DFT results

AgNa4I5 (R-3m); HSE06 hybrid DFT; volume of the conventional unit cell (hexagonal axes, 30 atoms): 990.9 Å³
In4B3P7 (R3m); DFT (PBE); volume of the conventional unit cell (hexagonal axes): 828.6 Å³; number of atoms in the cell: 42; volume per atom: 19.73 Å³
SnCdPb2Te4 (P2/m); SCAN; volume of the conventional unit cell (Z = 1): 255.8 Å³
Bi8AuSb (C222); DFT (PBEsol); volume of the conventional unit cell: 624.8 Å³; number of formula units Z: 2
B2 ThSe; r2SCAN meta-GGA; volume of the conventional unit cell (Z = 1): 49.18 Å³
CsC2N7O6 (P-1); r2SCAN meta-GGA; volume of the conventional unit cell: 473.0 Å³; number of formula units Z: 2
BaHfN2 (P4/nmm); MS0; volume of the conventional unit cell: 141.9 Å³; number of formula units Z: 2; volume per atom: 17.74 Å³
RuAgPtNiAl4 (Pmmm); HSE06 hybrid DFT; volume of the conventional unit cell (8 atoms): 109.7 Å³